Crystal  Symmetry  Theory  Remark  Result
monoclinic Na3YCl6  P21/c  GGA-PBEsol  -  cell volume V 495.6 Å³; number of formula units Z 2
GaGeTe  R-3m  r2SCAN+rVV10  -  cell volume V (hexagonal axes) 499.1 Å³; number of formula units Z 6
RbLi3Al4H4  Pm  r²SCAN  -  cell volume V (12 atoms) 242.7 Å³
monoclinic K₂UBr₄Cl₂  C2/m  r2SCAN+U  -  cell volume V 630.5 Å³; number of formula units Z 2
triclinic TiTa$_{2}$O$_{6}$  P$\bar{1}$  r²SCAN  -  cell volume V (Z = 4) 409.3 Å³
Ta8V3CrIr4  Pm-3m  r²SCAN  -  cell volume V 250.8 Å³; number of formula units Z 1
W2MoSi3Ge3  C2  GGA-PBEsol  -  cell volume V (18 atoms) 254.0 Å³; volume per atom 14.11 Å³
monoclinic PdAl$_{3}$  P2$_{1}$/m  GGA-PBEsol  -  cell volume V 123.3 Å³; number of formula units Z 2
tetragonal PdInAgCu  P4mm  optB88-vdW  -  cell volume V 67.48 Å³; number of atoms in the cell 4; volume per atom 16.87 Å³
CoAu2Te5  P21/m  r2SCAN+rVV10  -  cell volume V (Z = 2) 395.5 Å³
hexagonal Ba$_{3}$BPO$_{3}$  P6$_{3}$/mmc  GGA-PBEsol  -  cell volume V 346.1 Å³; number of formula units Z 2; volume per atom 21.63 Å³
Si3CGe2  P3m1  PET-OMAD-S (machine-learned potential)  -  cell volume V 103.1 Å³; number of atoms in the cell 6
tetragonal Mn$_{5}$Sn$_{3}$Ge$_{4}$  I4mm  GGA-PBE  -  cell volume V 411.8 Å³; number of formula units Z 2
trigonal ordered MoSe$_{1.5}$Te$_{0.5}$  P3m1  PBE+D3(BJ)  -  cell volume V 124.6 Å³; number of atoms in the cell 6; volume per atom 20.77 Å³
monoclinic CaLa$_{2}$MoO$_{6}$  P2$_{1}$/c  r²SCAN  -  cell volume V 279.6 Å³; number of atoms in the cell 20
Cs2TlCdGaSe4  P212121  HSE  -  cell volume V 1289 Å³; number of atoms in the cell 36
cubic Ru$_{2}$CuAl  Fm$\bar{3}$m  GGA-PBEsol  -  cell volume V (Z = 4) 205.6 Å³
hexagonal La$_{2}$Ni$_{2}$Br  P$\bar{6}$m2  GGA-PBE  -  cell volume V (Z = 1) 124.9 Å³; volume per atom 24.99 Å³
LaIrGe  P-6m2  r²SCAN  -  cell volume V (Z = 1) 67.84 Å³; volume per atom 22.61 Å³
hexagonal Gd$_{3}$Mg$_{3}$HgIn$_{2}$  P$\bar{6}$2m  r²SCAN  -  cell volume V 229.3 Å³; number of formula units Z 1; volume per atom 25.48 Å³
Zr6IrSe2  P-62m  GGA-PBEsol  -  cell volume V (Z = 1) 174.9 Å³
orthorhombic AgPbI$_{3}$  Cmc2$_{1}$  r2SCAN+D3(BJ)  -  cell volume V (Z = 4) 795.0 Å³
cubic AgSbS$_{2}$  Fd$\bar{3}$m  r²SCAN  -  cell volume V 1364 Å³; number of formula units Z 16
monoclinic HfS$_{3}$  P2$_{1}$/m  PET-MAD-S 1.6+D3(BJ) (machine-learned potential)  -  cell volume V (8 atoms) 162.6 Å³
Sc3LaB  Pm-3m  WC  -  cell volume V 111.1 Å³; number of atoms in the cell 5; volume per atom 22.23 Å³
monoclinic YbNbF$_{7}$  P2$_{1}$/m  r²SCAN  -  cell volume V 275.9 Å³; number of formula units Z 2
CuPt-ordered InP$_{0.5}$As$_{0.5}$  -  SevenNet-l3i5 (machine-learned potential)  -  cell volume V (hexagonal axes) 336.4 Å³; number of atoms in the cell 12
tetragonal Co$_{5}$CuGa$_{4}$  P4/mmm  r²SCAN  doubtful  cell volume V 115.6 Å³; number of formula units Z 1
rhombohedral perovskite CsGeCl$_{3}$  -  GGA-PBE  -  cell volume V (hexagonal axes, Z = 3) 504.5 Å³
Ca2MgWO6  P21/c  r²SCAN  -  cell volume V (Z = 2) 230.6 Å³; volume per atom 11.53 Å³
Sn2Bi2TeS4  Cm  LDA  -  cell volume V 493.6 Å³; number of atoms in the cell 18
monoclinic RbNaBe$_{2}$F$_{6}$  P2$_{1}$  r²SCAN  -  cell volume V 295.4 Å³; number of atoms in the cell 20